Simulation summary

[r2SCAN] Ta11RuSi24 (space group No. 5): unit cell volume (72 atoms) = 1026 Å³, volume per atom = 14.25 Å³
[r2SCAN] YbNiRhAs2 (space group No. 129): unit cell volume (Z = 2) = 164.8 Å³
[LDA] NaI (space group Fm-3m): unit cell volume (Z = 4) = 246.0 Å³, volume per atom = 30.75 Å³
[BEEF-vdW] TiHfTaSe6 (space group No. 156): unit cell volume (9 atoms) = 225.8 Å³
[r2SCAN] SmDy2YN4 (space group No. 10): unit cell volume = 120.0 Å³, number of formula units Z = 1, volume per atom = 15.00 Å³
[r2SCAN] GaSb-I: unit cell volume = 230.9 Å³, number of atoms in the cell = 8, volume per atom = 28.86 Å³
[vdW-DF3-opt1] SnS2 (space group Pa-3): unit cell volume = 254.0 Å³, number of formula units Z = 4
[PBEsol] Au (space group No. 191): unit cell volume (1 atom) = 18.61 Å³, volume per atom = 18.61 Å³